Simulation summary

Task: estimate the EAM (force field) result for hexagonal AlCu intermetallic (space group #191) (+2.4% uniaxial strain along [1-100]).
Answer: frequency of the lowest Γ-point optical mode (negative values denote imaginary frequencies) 87.01 cm⁻¹

Q: What does r²SCAN give for the (21-30) WC-type ZrSe surface (space group #187)?
A: The surface energy σ is 1.57 J/m2.

Task: estimate the GGA-PBEsol result for K4CuP2 (space group R-3m).
Answer: density of states within about 0.2 eV of the Fermi energy 0.552 states/eV per atom, spin polarization near the Fermi level -47.44 % and maximum atom-resolved spin moment 0.154 Bohr magnetons

Q: What does r2SCAN+rVV10 give for orthorhombic NaPaSe2S (space group #63)?
A: The dNN(Pa–S) is 2.64 Å, the dNN(Pa–Se) is 2.77 Å and the dNN(Na–S) is 2.86 Å.

Q: What does r²SCAN give for the (110) orthorhombic LiGe2N3 surface (space group #36) (outermost layer LiGeN, subsurface N)?
A: The surface energy σ is 1.52 J/m2.

Task: estimate the GW (G0W0 from r2SCAN) result for monoclinic Cu4FeGe2S7 (space group #5).
Answer: quasiparticle weight at the valence band maximum 0.64 and quasiparticle residue at the bottom of the conduction band 0.74

Q: What does r2SCAN+rVV10 give for a random alloy of Bi1.867B0.133Te3 (space group R-3m) (remark: The cell didn't keep the structure that is given, since its atoms moved up to 1.2 Å from their sites, so its values are those of a distorted form)?
A: The enthalpy of mixing is -4.9 meV/atom, the Ω (regular solution model) is -0.195 eV per shared site, the ρ is 7.39 g cm⁻³ and the excess volume relative to Vegard's law is 2.4 %.

Task: estimate the PBEsol+SOC result for Mn3Se4 (space group Fd-3m).
Answer: density of states within about 0.4 eV of the Fermi energy 0.511 states/eV per atom, maximum atom-resolved spin moment 3.930 Bohr magnetons and magnitude of the largest atomic orbital magnetic moment 0.025 Bohr magnetons

Q: What does r2SCAN+rVV10 give for MgSnSb2 (space group I-42d)?
A: The computed VBM–CBM gap is 0.80 eV.

Q: What does r2SCAN with HSE06 band edges give for Co substituting for Ti in monoclinic Sr5Ti2N6 (strontium titanium nitride) (space group #15) (remark: further charges may be stable)?
A: The no-phonon line energy for hole trapping by the defect in charge state -1 is 1.55 eV, the Franck-Condon shift dFC for capture of a hole by a center of charge -1 is 0.74 eV, the average phonon energy ⟨ħω⟩ for hole trapping at a defect of charge -1 is 46 meV, the classical hole capture barrier (q = -1) is 0.22 eV, the PL band maximum ħω_max for radiative capture of a VBM hole in charge state -1 is 0.81 eV and the photoluminescence linewidth at 300 K for recombination of a valence-band hole with the defect in charge state -1 is 0.51 eV.

Task: estimate the r2SCAN+SOC result for triclinic C30H22 (space group #2).
Answer: spin splitting ΔEVB 0.00 meV, linear spin-splitting coefficient for holes 0.00 eV Å, spin-splitting energy ΔE (CB) 0.00 meV and conduction-band spin-splitting constant α 0.00 eV Å

Task: estimate the r²SCAN result for monoclinic CuSc5S4 (copper scandium sulfide) (space group #12).
Answer: stiffness coefficient c11 159 GPa, stiffness coefficient c12 78.3 GPa, stiffness coefficient c13 55.3 GPa, stiffness coefficient c22 178 GPa, stiffness coefficient c23 44.3 GPa and stiffness coefficient c33 184 GPa

Task: estimate the r²SCAN result for orthorhombic Fe2B7 (iron boride) (space group #55).
Answer: real part of the dielectric function at 633 nm 7.7 and optical dielectric constant (imaginary part, 633 nm) 19

Q: What does r²SCAN give for orthorhombic Sr4AgAuN2 (strontium silver gold nitride) (space group #38)?
A: The σ_abs/V for a small spherical nanoparticle in water at λ = 400–700 nm is 23 μm²/μm³ and the σ_abs/V for a small spherical nanoparticle in water at λ = 700–1350 nm is 4.2 μm²/μm³.

Q: What does r2SCAN+rVV10 shifted to the HSE06 gap give for Rb3NdTb2S6 (space group C2/m) (remark: 4f levels left out)?
A: The photon energy at which the direct absorption coefficient reaches 1 μm⁻¹ is 3.71 eV, the computed blueshift of the absorption onset from the bandgap is 0.56 eV, the photon energy at which the direct absorption coefficient reaches 10 μm⁻¹ is 3.80 eV, the α_dir(589 nm) is 0.00 per μm and the limiting efficiency of a 0.5-micrometre-thick solar cell based on the direct absorption spectrum is 0.5 %.

Task: estimate the r2SCAN+SOC result for electrons in AgMg2AlSe4 (space group I-42m).
Answer: (S²σ/τ)_max at T = 300 K 1.8 ×10¹⁰ W/(m K² s), (S²σ/τ)_max at T = 600 K 4.9 ×10¹⁰ W/(m K² s) and (S²σ/τ)_max at T = 900 K 8.8 ×10¹⁰ W/(m K² s)

Q: What does r²SCAN give for orthorhombic Ti4SiN2 (space group #63)?
A: The bulk modulus is 206 GPa.

Task: estimate the r2SCAN+U+rVV10 result for Cu2MnBr8 (space group P-1).
Answer: energy above the ground-state hull 67 meV/atom and ρ 4.53 g cm⁻³

Q: What does r2SCAN+rVV10 with HSE06 band edges give for monolayer Sb2Te3 on Ag(111) (remark: this method failed a lab check: a barrier's change between two contacts, against spectra)?
A: The Ec − EF at the interface is -0.287 eV and the EF − Ev at the interface is 1.021 eV.

Task: estimate the r²SCAN result for monoclinic AgCoSe2 (silver cobalt selenide) (space group #12).
Answer: Ag-site Vzz -17.9 ×10²¹ V/m² and asymmetry parameter of the electric field gradient at Ag 0.03

Task: estimate the PBE0 result for a H–Si defect pair (H_i–Si_Y) in cubic yttrium oxide (space group #206).
Answer: binding energy (Si_Y^1+ + H_i^1+ ⇌ (Si_Y–H_i)^2+, > 0 is attractive) 0.39 eV and binding energy (Si_Y^1+ + H_i^1- ⇌ (Si_Y–H_i)^0, > 0 is attractive) 0.25 eV

Q: What does r²SCAN give for orthorhombic MgHf2Zr2 intermetallic (space group #63)?
A: The Mg-site Vzz is -0.86 ×10²¹ V/m², the asymmetry parameter of the electric field gradient at Mg is 0.18, the magnitude of e²qQ/h at the Mg site is 4.12 MHz, the highest-frequency Mg NQR line is 1.23 MHz, the Hf-site Vzz is 9.43 ×10²¹ V/m² and the asymmetry parameter of the electric field gradient at Hf is 0.70.

Task: estimate the r2SCAN+rVV10 with HSE06 band edges result for a vacant Se site in cubic MgCd3Se4 (magnesium cadmium selenide) (space group #215).
Answer: charge-state transition level (2+/0) referenced to the VBM 1.10 eV and charge-state transition level (2+/0) under the CBM 0.93 eV

Task: estimate the r²SCAN result for monoclinic Sr2Ga2SiO7 (space group #4) (at 300 K).
Answer: phonon frequency at which cumulative κ_lat reaches 50% of the total 44 cm⁻¹ and phonon frequency at which cumulative κ_lat reaches 90% of the total 144 cm⁻¹